DFT results

At the PET-OMat-S (machine-learned potential) level, Li2O (Pn-3m) shows a cell volume (6 atoms) of 72.96 Å³.
According to r²SCAN+rVV10, Li2GaBi (Fm-3m) has a unit cell volume (Z = 4) of 315.4 Å³ and a volume per atom of 19.71 Å³.
At the PET-OMat-S (machine-learned potential) level, rhombohedral Cd6 Mg1 Te7 (R3m) shows a volume of the unit cell (hexagonal axes, Z = 3) of 1516 Å³ and a volume per atom of 36.09 Å³.
According to DFT-PBEsol, cubic Cu1 Ta1 Ti1 W1 (F4̄3m) has a unit cell volume of 244.6 Å³ and a number of atoms in the cell of 16.
At the B3LYP level, monoclinic O8 Sn1 Ti3 (C2/m) shows a cell volume (Z = 4) of 641.8 Å³.
According to DFT (r2SCAN), monoclinic Mg1 S2 Zn1 (Cm) has a volume of the conventional unit cell (16 atoms) of 337.5 Å³.
At the DFT (r2SCAN) level, Na9Ga4 (Cmcm) shows a volume of the conventional unit cell (52 atoms) of 1344 Å³ and a volume per atom of 25.85 Å³.
At the BEEF-vdW level, monoclinic Mo2 Nb1 Ta1 (C2/m) shows a volume of the unit cell of 135.6 Å³ and a number of formula units Z of 2.
According to r²SCAN+rVV10, In2B2N3As (P3m1) has a cell volume of 106.3 Å³ and a number of atoms in the cell of 8.
According to PET-MAD-S 1.6 (machine-learned potential), AlBP2 (C2/m) has a unit cell volume (Z = 4) of 249.1 Å³ and a volume per atom of 15.57 Å³.
According to AM05, fluorite-type LaH₂ has a conventional cell volume of 176.6 Å³ and a number of atoms in the cell of 12.
At the HSEsol level, LuVPO (Pmma) shows a unit cell volume (8 atoms) of 133.5 Å³.